Simulation summary

formula  symmetry  method  formation energy [eV/atom]
SrEuPt$_{2}$Ge$_{6}$  Amm2, #38  PET-OMat-S (machine-learned potential)  -0.64
NbIr$_{3}$Ga$_{2}$  P4/mmm, #123  r2SCAN  -0.57
EuGa$_{3}$(BO$_{3}$)$_{4}$  C2, #5  r2SCAN  -2.51
Sc$_{2}$InTe  R-3m, #166  HSE06  -0.81
Pb4SeTe3  Cmmm  r2SCAN  -0.54
La$_{6}$Pd$_{2}$Au  Immm, #71  r2SCAN  -0.56
UMo$_{2}$O$_{8}$  Pban, #50  r2SCAN  -2.59
Cs$_{2}$LaInCl$_{6}$  P2$_{1}$/c, #14  r2SCAN+rVV10  -2.26